With r2SCAN + spin-orbit coupling, we obtain for triclinic calcium phosphide CaP3 in P-1, No. 2 (remark: The undoped crystal's own electrons and holes change the coefficient by 10 μV/K or more up to 10¹⁹ per cm³ at 300 K, up to 10²⁰ at 600 K and up to 10²⁰ at 900 K, and the second set's often at heavier doping and lower temperature too. Those values, of which some even have their sign reversed, hang on the gap, and on giving electrons and holes the same relaxation time. r2SCAN usually makes a gap too narrow. HSE06 gives these bands a gap of 0.33 eV) a undoped Seebeck coefficient (best conducting, 300 K) of 82 μV/K, a undoped Seebeck coefficient (best conducting, 600 K) of 109 μV/K, a undoped Seebeck coefficient (best conducting, 900 K) of 120 μV/K, a undoped Seebeck coefficient (second, 300 K) of -86 μV/K, a undoped Seebeck coefficient (second, 600 K) of -105 μV/K and a undoped Seebeck coefficient (second, 900 K) of -123 μV/K.

With r²SCAN, we obtain for Y12Cu6Ga in Im-3 a reflectance (450 nm) of 51 %, a reflectance (550 nm) of 54 %, a reflectance (633 nm) of 52 % and a reflectance (650 nm) of 54 %.

Calculations on p-type carriers in rhombohedral TmAl3(BO3)4 in R32, No. 155 with HSE06 (remark: The holes are so heavy that they may hop rather than move in bands, which the calculation assumes) yield a Seebeck coefficient at 300 K (doping 1e+18 per cm³) of 829 μV/K, a Seebeck coefficient at 300 K (doping 1e+19 per cm³) of 631 μV/K, a Seebeck coefficient at 300 K (doping 1e+20 per cm³) of 433 μV/K and a Seebeck coefficient at 300 K (doping 1e+21 per cm³) of 234 μV/K.

With HSE06, we obtain for monoclinic (NH4)2PO3F·H2O in P21/c, No. 14 a calculated least direct gap of 6.86 eV and a calculated band gap with spin-orbit coupling of 6.83 eV.